Computed values

Hf4Si2CN (P-3m1); SevenNet-0 (machine-learned potential); unit-cell volume 123.2 Å³; number of atoms in the cell 8
Hg4SeS3 (P-43m); PET-MAD-S 1.6 (machine-learned potential); unit-cell volume 216.2 Å³; number of formula units Z 1
NaAg3Ti2Se6 (P1); r2SCAN+rVV10; unit cell volume (Z = 1) 258.7 Å³; volume per atom 21.56 Å³
Sc2OsCu (P4/mmm); HSE06 hybrid DFT; conventional cell volume 68.67 Å³; number of formula units Z 1
MgBe3Te4 (Pmn21); r2SCAN+rVV10; unit cell volume 398.6 Å³; number of atoms in the cell 16; volume per atom 24.91 Å³
MgGa2SnAs4 (I-42m); r2SCAN meta-GGA; cell volume 401.8 Å³; number of atoms in the cell 16; volume per atom 25.11 Å³
TaSi2C3 (P3m1); r2SCAN meta-GGA; conventional cell volume (Z = 1) 69.86 Å³; volume per atom 11.64 Å³
K3CuF6 (P-1); r2SCAN meta-GGA; unit cell volume (10 atoms) 159.6 Å³